DFT results

Calculations on HfTiN$_{2}$ (space group P-6m2, hexagonal) with PET-OMAD-S (machine-learned potential) yield a lowest optical phonon at the zone centre (negative if imaginary) of 184.2 cm⁻¹.

With PET-OMat-S (machine-learned potential), we obtain for CaF2 (space group Fm-3m) a lowest optical phonon at the zone centre (negative if imaginary) of 234.6 cm⁻¹, a mean lattice thermal conductivity at 300 K of 6.928 W/(m K) and a mean lattice thermal conductivity at 300 K with a single isotope of each element of 6.953 W/(m K). As measured, it has a thermal conductivity of 10 W/(m K) (300 K).

With PBEsol, we obtain for CaMg$_{2}$As$_{2}$ (space group P-3m1, trigonal) (P = 1 GPa) a lowest optical phonon at the zone centre (negative if imaginary) of 113.2 cm⁻¹, a mean electronic relative permittivity of 9.139, a mean lattice thermal conductivity at 300 K of 6.428 W/(m K), a lattice thermal conductivity across the c axis at 300 K of 6.646 W/(m K), a lattice thermal conductivity along the c axis at 300 K of 5.992 W/(m K) and a mean lattice thermal conductivity at 300 K with a single isotope of each element of 6.502 W/(m K).

Calculations on CdAs2O6 (space group P-31m) (at 3 GPa) with PET-OMat-S (machine-learned potential) yield a lowest optical phonon at the zone centre (negative if imaginary) of 134.1 cm⁻¹, a mean lattice thermal conductivity at 300 K of 10.67 W/(m K), a lattice thermal conductivity across the c axis at 300 K of 13.09 W/(m K), a lattice thermal conductivity along the c axis at 300 K of 5.825 W/(m K) and a mean lattice thermal conductivity at 300 K with a single isotope of each element of 10.81 W/(m K).

With PBEsol, we obtain for cooperite (platinum monosulfide) (P = 4 GPa) a lowest optical phonon at the zone centre (negative if imaginary) of 108.4 cm⁻¹.

Calculations on MgS (space group P63mc) with PET-MAD-S 1.6 (machine-learned potential) yield a lowest optical phonon at the zone centre (negative if imaginary) of 63.90 cm⁻¹.

With PET-OMAD-S (machine-learned potential), we obtain for BiSbSTe$_{2}$ (space group Cm, monoclinic) a lowest optical phonon at the zone centre (negative if imaginary) of 38.80 cm⁻¹.

Calculations on B$_{2}$PSb (space group R3m, rhombohedral) (+3% (0001) biaxial strain, out-of-plane dimension fixed) with PBEsol yield a lowest optical phonon at the zone centre (negative if imaginary) of 147.9 cm⁻¹.

Calculations on hcp elemental silver (space group P6$_{3}$/mmc, hexagonal) with SCC-DFTB (tight binding) yield a lowest optical phonon at the zone centre (negative if imaginary) of 39.51 cm⁻¹.

With PET-OMat-S (machine-learned potential), we obtain for CuZnP (space group F-43m) a lowest optical phonon at the zone centre (negative if imaginary) of 107.7 cm⁻¹.

Calculations on β-sodium azide with PET-OMAD-S (machine-learned potential) yield a lowest optical phonon at the zone centre (negative if imaginary) of 118.0 cm⁻¹.

Calculations on Ti$_{2}$RuAl$_{5}$ (space group P4/mmm, tetragonal) with PBEsol yield a lowest optical phonon at the zone centre (negative if imaginary) of 86.35 cm⁻¹.

Calculations on Hg$_{2}$ZnS$_{3}$ (space group P3m1, trigonal) with Stillinger-Weber (force field) yield a lowest optical phonon at the zone centre (negative if imaginary) of 47.78 cm⁻¹.

Calculations on CuAl (space group P-6m2, hexagonal) (-2.25% uniaxial deformation along [0001], cell otherwise fixed) with PBE yield a lowest optical phonon at the zone centre (negative if imaginary) of 184.9 cm⁻¹.

With PBE, we obtain for LiI (space group Fm-3m) (+2% uniaxial strain along [001], other dimensions held) a lowest optical phonon at the zone centre (negative if imaginary) of 46.43 cm⁻¹.

Calculations on Na2ZnGe (space group F-43m) with PBEsol yield a lowest optical phonon at the zone centre (negative if imaginary) of 117.5 cm⁻¹.

With rVV10, we obtain for L10 PtPd (-1.5% isotropic strain within the (001) plane) a lowest optical phonon at the zone centre (negative if imaginary) of 130.6 cm⁻¹.

Calculations on Pd$_{3}$Ir (space group C2/c, monoclinic) with PET-OMat-S (machine-learned potential) yield a lowest optical phonon at the zone centre (negative if imaginary) of 99.28 cm⁻¹.

Calculations on LuCdGe (space group P63mc) with MACE-MPA-0 (machine-learned potential) (remark: doubtful: it relaxed to a cell whose proportions differ from the given one's by over 8%) yield a lowest optical phonon at the zone centre (negative if imaginary) of 73.43 cm⁻¹.

With PET-MAD-S 1.6 (machine-learned potential), we obtain for HfMoC (space group P3m1) a lowest optical phonon at the zone centre (negative if imaginary) of 116.1 cm⁻¹.

Calculations on AlZrC2 (space group R-3m) with r2SCAN yield a lowest optical phonon at the zone centre (negative if imaginary) of 181.4 cm⁻¹.

Calculations on potassium lanthanum sulfide (space group R-3m, rhombohedral) with PET-OMAD-S (machine-learned potential) yield a lowest optical phonon at the zone centre (negative if imaginary) of 91.13 cm⁻¹, a mean lattice thermal conductivity at 300 K of 1.835 W/(m K), a lattice thermal conductivity across the c axis at 300 K of 1.958 W/(m K), a lattice thermal conductivity along the c axis at 300 K of 1.591 W/(m K) and a mean lattice thermal conductivity at 300 K with a single isotope of each element of 1.839 W/(m K).

Calculations on TiTaNb$_{2}$C$_{4}$ (space group I-4m2, tetragonal) with PET-OMAD-S (machine-learned potential) yield a lowest optical phonon at the zone centre (negative if imaginary) of 141.4 cm⁻¹.

Calculations on InAg$_{2}$Sb (space group P-6m2, hexagonal) with PBEsol yield a lowest optical phonon at the zone centre (negative if imaginary) of 85.33 cm⁻¹, a resistivity from phonons at 300 K (in the basal plane) of 13.50 μΩ cm, a resistivity from phonons at 300 K (along c) of 19.89 μΩ cm, an electron-phonon coupling constant λ of 0.522 and an electrons' mean free path at 300 K of 8.680 nm.